r2SCAN+rVV10 gives ordered In2Se2.5S0.5 (space group C2/m, no. 12) a formation energy of -0.62 eV/atom.
r2SCAN+rVV10 predicts that TiNaKBr6 (space group P312, no. 149) has a formation energy of -1.55 eV/atom.
DFT (r2SCAN) gives UP2O8Cl (space group C2/m, no. 12) a formation energy of -2.35 eV/atom.
DFT (PBEsol) gives Zn2AgHf (space group Fm-3m, no. 225) a formation energy of -0.11 eV/atom.
DFT (r2SCAN) predicts that W8Ta (space group I4/mmm, no. 139) has a formation energy of -0.05 eV/atom.
DFT (r2SCAN) gives FeUAs (space group C2/m, no. 12) a formation energy of -0.60 eV/atom.
DFT (r2SCAN) gives AlCu4Hf (space group F-43m, no. 216) a formation energy of -0.20 eV/atom.
r2SCAN+rVV10 gives GaTl2LiI4 (space group P2/m, no. 10) a formation energy of -0.74 eV/atom.
r2SCAN+rVV10 gives PtAl3 (space group P63/mmc) a formation energy of -0.50 eV/atom.
DFT (r2SCAN) gives PdIrSb4 (space group P21/c, no. 14) a formation energy of -0.34 eV/atom.
DFT (r2SCAN) gives Ag2Cu(NO3)4 (space group P-1) a formation energy of -0.34 eV/atom.
DFT (r2SCAN) gives WBe3ZnN4 (space group R3m, no. 160) a formation energy of -0.82 eV/atom.
DFT (r2SCAN) predicts that Co2TaMg (space group P4/mmm, no. 123) has a formation energy of -0.10 eV/atom.
DFT (r2SCAN) gives NiAg2Ba2O2Se2 (space group I4/mmm, no. 139) a formation energy of -1.46 eV/atom.
DFT (r2SCAN) gives CrHf6As2 (space group P-62m, no. 189) a formation energy of -0.55 eV/atom.
PET-OMat-S (machine-learned potential) predicts that NaGeAs (space group P63mc, no. 186) has a formation energy of -0.28 eV/atom.
DFT (r2SCAN) predicts that TiV5Au2 (space group P-4m2) has a formation energy of -0.17 eV/atom.
hybrid DFT (HSE06) predicts that LuCuGa (space group P63/mmc) has a formation energy of -0.53 eV/atom.
DFT (PBEsol) gives AlIrZrBa (space group F-43m, no. 216) a formation energy of -0.01 eV/atom.
r2SCAN+rVV10 predicts that CrO3 (space group Pnma, no. 62) has a formation energy of -1.62 eV/atom. Experimentally, CrO3 (Ama2) has a formation enthalpy of -140.9 kcal/mol, or -1.528 eV/atom (298 K).
DFT (r2SCAN) gives BaCu4Si2 (space group Cmmm) a formation energy of -0.18 eV/atom.
AM05 gives CdCa4SrTe6 (space group C2/m, no. 12) (remark: doubtful: it includes the strain energy of another functional's geometry) a formation energy of -1.37 eV/atom.
DFT (r2SCAN) gives In4Pd10Mn5Sb (space group R-3m, no. 166) a formation energy of -0.54 eV/atom.
DFT (r2SCAN) predicts that Zn2K3F7 (space group I4/mmm, no. 139) has a formation energy of -2.86 eV/atom.
DFT (PBEsol) predicts that TlLa2NaSe3S (space group C2/m, no. 12) (C2/m order with 50% unlike pairs) has a formation energy of -1.57 eV/atom.
DFT (r2SCAN) gives AlSrSbO4 (space group P21/c, no. 14) a formation energy of -2.63 eV/atom.
DFT (r2SCAN) gives Co21PdAl17Te2 (space group P3m1) a formation energy of -0.44 eV/atom.
DFT-LDA predicts that GaNbZr (space group I4/mmm, no. 139) (remark: doubtful: it includes the strain energy of another functional's geometry) has a formation energy of -0.47 eV/atom.
hybrid DFT (HSE06) gives Zn2Ga2Sn2Sb5As (space group C2) a formation energy of -0.14 eV/atom.
DFT (PBEsol) predicts that NiMoTi (space group Fmmm, no. 69) has a formation energy of -0.20 eV/atom.
r2SCAN+U predicts that melilite-type CoSr2Ge2O7 has a formation energy of -2.39 eV/atom.
DFT (r2SCAN) predicts that SnLa2Si2 (space group P4/mbm, no. 127) has a formation energy of -0.76 eV/atom.